First-principles data

Crystal	Symmetry	Method	Result
Tl2Zr3OF12	R-3m	DFT (r2SCAN)	volume of the unit cell (hexagonal axes, 108 atoms) 1550 Å³; volume per atom 14.35 Å³
Na3GdBr6	P21/c	r2SCAN+rVV10	unit cell volume (20 atoms) 578.8 Å³
Sr2Zr2N5	P4/mmm	SG4	unit cell volume 144.2 Å³; number of formula units Z 1; volume per atom 16.02 Å³
AgCoF4	P213	PBE+U	volume of the unit cell (24 atoms) 378.0 Å³
Sr2Ag3GaSn4	P-4m2	DFT-PBEsol	volume of the conventional unit cell 246.0 Å³; number of atoms in the cell 10
NbTaAl	P63/mmc	PET-OMAD-S (machine-learned potential)	unit cell volume (Z = 2) 100.9 Å³; volume per atom 16.82 Å³
kilchoanite (tricalcium disilicate)	-	DFT (r2SCAN)	volume of the conventional unit cell (Z = 8) 1278 Å³
FePTe	P21/c	LAK	volume of the conventional unit cell 208.3 Å³; number of formula units Z 4
fcc calcium	Fm-3m	DFT-PBEsol	conventional cell volume 162.3 Å³; number of atoms in the cell 4; volume per atom 40.57 Å³
HfCo4Ge3	I4/mmm	PET-OMat-S (machine-learned potential)	cell volume V 208.3 Å³; number of formula units Z 2; volume per atom 13.02 Å³
sodium diselenide	P-62m	r2SCAN+rVV10	cell volume V (12 atoms) 304.4 Å³
SrNi2Ge	P63/mmc	DFT (r2SCAN)	unit cell volume (Z = 2) 152.2 Å³